DFT results

Ba2Sr3Mg4 (P-3m1) by r²SCAN -> energy above hull 69 meV/atom, cohesive energy 1.82 eV/atom, states at Fermi level 0.97 per eV per atom, unenhanced Sommerfeld coefficient 20.52 mJ/(mol K²), density 2.82 g/cm³